DFT results

GeSi2As3 (No. 12); r²SCAN+rVV10; cell volume V (Z = 4): 556.1 Å³
Sc2Zr3Al3 (No. 6); r2SCAN meta-GGA; cell volume V: 164.0 Å³; number of atoms in the cell: 8
Hf3ZrO8 (No. 115); DFT (PBE); cell volume V (12 atoms): 135.6 Å³
Hf2TiGeO8 (P2/m); SevenNet-0 (machine-learned potential); cell volume V: 137.5 Å³; number of atoms in the cell: 12; volume per atom: 11.46 Å³
Li3PS4 (No. 121); PET-MAD-S 1.6 (machine-learned potential); cell volume V (Z = 2): 311.8 Å³; volume per atom: 19.49 Å³
ZrIrP (No. 216); r2SCAN meta-GGA; cell volume V: 217.7 Å³; number of atoms in the cell: 12
RaRu2Ge2 (Fddd); r2SCAN meta-GGA; cell volume V: 888.0 Å³; number of atoms in the cell: 40
CdZn3O4 (No. 38); PBE+D4; cell volume V: 221.2 Å³; number of formula units Z: 2